Simulation summary

formula; space group; system; functional; remark; result
(11-20) Co1 Pd3 surface; R-3m; 5.4 Å thick; DFT-PBEsol; -; "⟨dNN⟩ 2.484 Å; geometric slab thickness excluding atomic radii 4.019 Å; shortest nearest-neighbor distance 2.313 Å"
CuInSbSe4; Imma; on the lattice of CuInSbS4; DFT (r2SCAN); -; "⟨dNN⟩ 2.381 Å; average first-shell bond length around the Se site 2.276 Å"
WSn3S6Te2; P3m1; on the lattice of WMo3S6Te2; r2SCAN+rVV10; -; "⟨dNN⟩ 2.561 Å; mean bond length between the Sn site and its 6 nearest neighbours 2.626 Å"
orthorhombic SnSe; Pnma; shear strain of +6.75% between the [100] and [001] directions; r2SCAN+rVV10; -; "⟨dNN⟩ 2.750 Å; minimum first-shell distance around Sn 2.740 Å; distance from Sn to its farthest first-shell neighbor 2.782 Å"
In1 Sn1; P-3m1; (2,2) superlattice; DFT (r2SCAN); doubtful: the k-mesh, or the interpolation on it, may be too coarse; "⟨dNN⟩ 3.344 Å; lattice constant a 3.366 Å; c-axis lattice parameter 10.92 Å"
Z-phase TaCrN; P4/nmm; +1.5% biaxial strain in the (001) plane, other dimensions held; DFT (r2SCAN); -; "⟨dNN⟩ 2.108 Å; minimum first-shell distance around Ta 2.177 Å; distance from Ta to its farthest first-shell neighbor 2.314 Å"
TiPtO4; I41md; (110) surface, 13.8 Å film; DFT (r2SCAN); -; "⟨dNN⟩ 1.900 Å; geometric slab thickness excluding atomic radii 13.36 Å; shortest nearest-neighbor distance 1.792 Å"
Hf3 Si4 Ta3; Amm2; fixed Ti3Ta3Si4 cell; DFT (r2SCAN); -; "⟨dNN⟩ 2.491 Å; mean bond length between the Hf site and its 6 nearest neighbours 2.630 Å"
B2 S6 Si1 Sr1; P1; fixed BaB2SiS6 cell; DFT (r2SCAN); -; "⟨dNN⟩ 2.085 Å; mean bond length between the Sr site and its 21 nearest neighbours 3.666 Å"
2H-WSe2; P63/mmc; +2.25% biaxial strain in the (0001) plane, other dimensions held; r2SCAN+D3(BJ); -; "⟨dNN⟩ 2.547 Å; minimum first-shell distance around Se 2.547 Å; distance from Se to its farthest first-shell neighbor 2.547 Å"
ZnZr; Pm-3m; on the lattice of CuZr; DFT (r2SCAN); -; "⟨dNN⟩ 2.819 Å; mean bond length between the Zn site and its 8 nearest neighbours 2.819 Å"
TiAlC2; P4/mmm; on the lattice of HfAlC2; DFT (r2SCAN); -; "⟨dNN⟩ 2.230 Å; mean bond length between the Ti site and its 6 nearest neighbours 2.252 Å"
(110) Hf1 Si2 Ta3 surface; Fmm2; 4.4 Å thick; DFT (r2SCAN); -; "⟨dNN⟩ 2.596 Å; geometric slab thickness excluding atomic radii 2.672 Å; shortest nearest-neighbor distance 2.553 Å"
Al4 As3 In2 Sb3; P3m1; fixed Ga2Al4Sb3As3 cell; DFT (r2SCAN); -; "⟨dNN⟩ 2.528 Å; mean bond length between the In site and its 4 nearest neighbours 2.656 Å"
BaRh2In; -; (10-10) film, about 12 Å thick (on the ordered crystal's own axes), with Cu for the outermost Rh; DFT-PBEsol; -; "⟨dNN⟩ 2.695 Å; vertical height h between the lowest and highest atoms 10.07 Å; distance from a substituted site to the nearest host atom in the film 2.490 Å"
S1 Se1 Zr1; Cm; fixed MoSSe cell; r2SCAN+D3(BJ); -; "⟨dNN⟩ 2.480 Å; mean bond length between the Zr site and its 6 nearest neighbours 2.555 Å"